Simulation summary

1. monoclinic Sc₂I₂Br (C2/m, monoclinic): r2SCAN+rVV10 shifted to the HSE06 gap calculated absorption edge offset above Eg 0.25 eV, E_onset (direct absorption, α = 10/μm) 1.52 eV, optical absorption coefficient for vertical transitions at a wavelength of 589 nm 20 per μm, ideal solar cell efficiency for a 0.5 μm thick absorber with direct absorption only 24.1 %
2. La2Fe2S5 (Cmc21): r2SCAN shifted to the HSE06 gap calculated absorption edge offset above Eg 0.15 eV, E_onset (direct absorption, α = 10/μm) 2.01 eV, ideal solar cell efficiency for a 0.5 μm thick absorber with direct absorption only 20.8 %
3. trigonal CdGeIrO₆ (P3̄1c, trigonal): r2SCAN shifted to the HSE06 gap calculated absorption edge offset above Eg 0.10 eV, E_onset (direct absorption, α = 10/μm) 2.02 eV, optical absorption coefficient for vertical transitions at a wavelength of 589 nm 19 per μm, ideal solar cell efficiency for a 0.5 μm thick absorber with direct absorption only 26.3 %
4. tetragonal KRb₂OBr (P4/mmm, tetragonal): r2SCAN+rVV10 shifted to the HSE06 gap calculated absorption edge offset above Eg 0.06 eV, E_onset (direct absorption, α = 10/μm) 5.28 eV, optical absorption coefficient for vertical transitions at a wavelength of 589 nm 2.3 per μm, ideal solar cell efficiency for a 0.5 μm thick absorber with direct absorption only 23.5 %
5. orthorhombic Sn₂Sr₄Se₉ (Pbam, orthorhombic): r2SCAN+rVV10 shifted to the HSE06 gap calculated absorption edge offset above Eg 0.29 eV, E_onset (direct absorption, α = 10/μm) 2.33 eV, optical absorption coefficient for vertical transitions at a wavelength of 589 nm 5.6 per μm, ideal solar cell efficiency for a 0.5 μm thick absorber with direct absorption only 23.8 %
6. orthorhombic Bi₂Rb₈Se (Immm, orthorhombic): r2SCAN shifted to the HSE06 gap+SOC calculated absorption edge offset above Eg 0.27 eV, E_onset (direct absorption, α = 10/μm) 1.71 eV, optical absorption coefficient for vertical transitions at a wavelength of 589 nm 23 per μm, ideal solar cell efficiency for a 0.5 μm thick absorber with direct absorption only 3.8 %
7. orthorhombic ScCuSrTe₂S (Cmcm, orthorhombic): r2SCAN shifted to the HSE06 gap calculated absorption edge offset above Eg 0.52 eV, E_onset (direct absorption, α = 10/μm) 2.44 eV, optical absorption coefficient for vertical transitions at a wavelength of 589 nm 7.4 per μm, ideal solar cell efficiency for a 0.5 μm thick absorber with direct absorption only 18.3 %
8. Cs2Rb3CuSb2 (R-3m): r2SCAN+rVV10 shifted to the HSE06 gap calculated absorption edge offset above Eg 0.46 eV, E_onset (direct absorption, α = 10/μm) 2.27 eV, optical absorption coefficient for vertical transitions at a wavelength of 589 nm 3.0 per μm, ideal solar cell efficiency for a 0.5 μm thick absorber with direct absorption only 16.7 %
9. rhombohedral Al₆Ge₅ (R3̄c, rhombohedral): r2SCAN shifted to the HSE06 gap calculated absorption edge offset above Eg 0.47 eV, E_onset (direct absorption, α = 10/μm) 1.42 eV, optical absorption coefficient for vertical transitions at a wavelength of 589 nm 79 per μm, ideal solar cell efficiency for a 0.5 μm thick absorber with direct absorption only 19.5 %
10. triclinic MnCl₃ (P1̄, triclinic): r2SCAN+U+rVV10 shifted to the HSE06 gap calculated absorption edge offset above Eg 0.04 eV, E_onset (direct absorption, α = 10/μm) 2.73 eV, optical absorption coefficient for vertical transitions at a wavelength of 589 nm 0.00 per μm, ideal solar cell efficiency for a 0.5 μm thick absorber with direct absorption only 14.7 %
11. tetragonal SnSrLi₂Se₄ (I4̄2m, tetragonal): r2SCAN+rVV10 shifted to the HSE06 gap calculated absorption edge offset above Eg 0.71 eV, E_onset (direct absorption, α = 10/μm) 3.53 eV, optical absorption coefficient for vertical transitions at a wavelength of 589 nm 0.00 per μm, ideal solar cell efficiency for a 0.5 μm thick absorber with direct absorption only 2.4 %
12. orthorhombic ZnAgKS₂ (Cmme, orthorhombic): r2SCAN+rVV10 shifted to the HSE06 gap calculated absorption edge offset above Eg 0.49 eV, E_onset (direct absorption, α = 10/μm) 3.77 eV, optical absorption coefficient for vertical transitions at a wavelength of 589 nm 0.00 per μm, ideal solar cell efficiency for a 0.5 μm thick absorber with direct absorption only 2.5 %
13. trigonal Nb₃SI₃Br₄ (P3m1, trigonal): r2SCAN+rVV10 shifted to the HSE06 gap calculated absorption edge offset above Eg 0.00 eV, E_onset (direct absorption, α = 10/μm) 1.69 eV, optical absorption coefficient for vertical transitions at a wavelength of 589 nm 15 per μm, ideal solar cell efficiency for a 0.5 μm thick absorber with direct absorption only 31.7 %
14. LiFe2F6 (P42nm): r2SCAN+U shifted to the HSE06 gap calculated absorption edge offset above Eg 0.03 eV, optical absorption coefficient for vertical transitions at a wavelength of 589 nm 0.00 per μm, ideal solar cell efficiency for a 0.5 μm thick absorber with direct absorption only 6.3 %
15. monoclinic Tl₂SHCl (P2₁/m, monoclinic): r2SCAN+rVV10 shifted to the HSE06 gap calculated absorption edge offset above Eg 0.04 eV, E_onset (direct absorption, α = 10/μm) 3.13 eV, optical absorption coefficient for vertical transitions at a wavelength of 589 nm 0.00 per μm, ideal solar cell efficiency for a 0.5 μm thick absorber with direct absorption only 12.7 %
16. monoclinic AgC₁₂N₂H₈Cl (C2, monoclinic): r2SCAN+rVV10 shifted to the HSE06 gap calculated absorption edge offset above Eg 0.11 eV, E_onset (direct absorption, α = 10/μm) 4.17 eV, optical absorption coefficient for vertical transitions at a wavelength of 589 nm 0.00 per μm, ideal solar cell efficiency for a 0.5 μm thick absorber with direct absorption only 7.5 %
17. monoclinic Mn₅Mg₄Te₃O₁₈ (C2/c, monoclinic): r2SCAN+U shifted to the HSE06 gap calculated absorption edge offset above Eg 0.72 eV, E_onset (direct absorption, α = 10/μm) 4.78 eV, optical absorption coefficient for vertical transitions at a wavelength of 589 nm 0.00 per μm, ideal solar cell efficiency for a 0.5 μm thick absorber with direct absorption only 3.4 %
18. trigonal Mg₁₂Ba₂Si₇ (P3̄, trigonal): r2SCAN shifted to the HSE06 gap calculated absorption edge offset above Eg 0.20 eV, E_onset (direct absorption, α = 10/μm) 1.43 eV, optical absorption coefficient for vertical transitions at a wavelength of 589 nm 51 per μm, ideal solar cell efficiency for a 0.5 μm thick absorber with direct absorption only 10.8 %
19. triclinic ThCu₂RbCl₈ (P1̄, triclinic): r2SCAN+rVV10 shifted to the HSE06 gap calculated absorption edge offset above Eg 0.00 eV, E_onset (direct absorption, α = 10/μm) 0.91 eV, optical absorption coefficient for vertical transitions at a wavelength of 589 nm 1.0 per μm, ideal solar cell efficiency for a 0.5 μm thick absorber with direct absorption only 13.5 %
20. AgAs2Br (P3m1): r2SCAN+rVV10 shifted to the HSE06 gap calculated absorption edge offset above Eg 0.46 eV, E_onset (direct absorption, α = 10/μm) 1.68 eV, optical absorption coefficient for vertical transitions at a wavelength of 589 nm 20 per μm, ideal solar cell efficiency for a 0.5 μm thick absorber with direct absorption only 19.4 %
21. tetragonal AlGaHgSe₄ (I4̄, tetragonal): r2SCAN+rVV10 shifted to the HSE06 gap calculated absorption edge offset above Eg 0.04 eV, E_onset (direct absorption, α = 10/μm) 3.17 eV, optical absorption coefficient for vertical transitions at a wavelength of 589 nm 0.00 per μm, ideal solar cell efficiency for a 0.5 μm thick absorber with direct absorption only 15.3 %
22. triclinic VSc₂MnO₆ (P1, triclinic): r2SCAN+U shifted to the HSE06 gap calculated absorption edge offset above Eg 0.11 eV, E_onset (direct absorption, α = 10/μm) 2.59 eV, optical absorption coefficient for vertical transitions at a wavelength of 589 nm 0.00 per μm, ideal solar cell efficiency for a 0.5 μm thick absorber with direct absorption only 10.8 %
23. BaGdFe2O5 (Pmma): r2SCAN+U shifted to the HSE06 gap calculated absorption edge offset above Eg 0.46 eV, E_onset (direct absorption, α = 10/μm) 3.28 eV, optical absorption coefficient for vertical transitions at a wavelength of 589 nm 0.15 per μm, ideal solar cell efficiency for a 0.5 μm thick absorber with direct absorption only 7.9 %
24. Pb3Se2At2 (C2/m): r2SCAN+rVV10 shifted to the HSE06 gap calculated absorption edge offset above Eg 0.18 eV, E_onset (direct absorption, α = 10/μm) 2.41 eV, optical absorption coefficient for vertical transitions at a wavelength of 589 nm 3.2 per μm, ideal solar cell efficiency for a 0.5 μm thick absorber with direct absorption only 25.8 %
25. tetragonal NH₄K₅Zn₄Sn₅S₁₇ (I4̄m2, tetragonal): r2SCAN+rVV10 shifted to the HSE06 gap calculated absorption edge offset above Eg 0.19 eV, E_onset (direct absorption, α = 10/μm) 3.61 eV, optical absorption coefficient for vertical transitions at a wavelength of 589 nm 0.00 per μm, ideal solar cell efficiency for a 0.5 μm thick absorber with direct absorption only 6.8 %
26. monoclinic NbCrBa₂S₆ (C2/m, monoclinic): r2SCAN shifted to the HSE06 gap calculated absorption edge offset above Eg 0.12 eV, E_onset (direct absorption, α = 10/μm) 1.80 eV, optical absorption coefficient for vertical transitions at a wavelength of 589 nm 32 per μm, ideal solar cell efficiency for a 0.5 μm thick absorber with direct absorption only 29.6 %
27. orthorhombic ErCmS₃ (Cmcm, orthorhombic): r2SCAN shifted to the HSE06 gap (remark: 4f levels left out) calculated absorption edge offset above Eg 1.00 eV, E_onset (direct absorption, α = 10/μm) 3.15 eV, optical absorption coefficient for vertical transitions at a wavelength of 589 nm 0.032 per μm, ideal solar cell efficiency for a 0.5 μm thick absorber with direct absorption only 7.4 %
28. orthorhombic Zr₂LiN₃ (Immm, orthorhombic): r2SCAN shifted to the HSE06 gap calculated absorption edge offset above Eg 0.95 eV, E_onset (direct absorption, α = 10/μm) 2.81 eV, optical absorption coefficient for vertical transitions at a wavelength of 589 nm 0.019 per μm, ideal solar cell efficiency for a 0.5 μm thick absorber with direct absorption only 7.0 %
29. tetragonal AlInAu₂Te₄ (I4̄, tetragonal): r2SCAN+rVV10 shifted to the HSE06 gap calculated absorption edge offset above Eg 0.10 eV, E_onset (direct absorption, α = 10/μm) 1.81 eV, optical absorption coefficient for vertical transitions at a wavelength of 589 nm 28 per μm, ideal solar cell efficiency for a 0.5 μm thick absorber with direct absorption only 19.0 %
30. Na2CeS3 (C2/m): r2SCAN shifted to the HSE06 gap calculated absorption edge offset above Eg 0.10 eV, E_onset (direct absorption, α = 10/μm) 2.67 eV, optical absorption coefficient for vertical transitions at a wavelength of 589 nm 0.00 per μm, ideal solar cell efficiency for a 0.5 μm thick absorber with direct absorption only 10.9 %
31. monoclinic UHg₃Ag₂S₆ (C2/m, monoclinic): r2SCAN+rVV10 shifted to the HSE06 gap calculated absorption edge offset above Eg 0.16 eV, E_onset (direct absorption, α = 10/μm) 1.76 eV, optical absorption coefficient for vertical transitions at a wavelength of 589 nm 31 per μm, ideal solar cell efficiency for a 0.5 μm thick absorber with direct absorption only 28.7 %
32. trigonal Ta₃SeI₃Br₄ (P3m1, trigonal): r2SCAN+rVV10 shifted to the HSE06 gap calculated absorption edge offset above Eg 0.00 eV, E_onset (direct absorption, α = 10/μm) 1.77 eV, optical absorption coefficient for vertical transitions at a wavelength of 589 nm 1.6 per μm, ideal solar cell efficiency for a 0.5 μm thick absorber with direct absorption only 31.5 %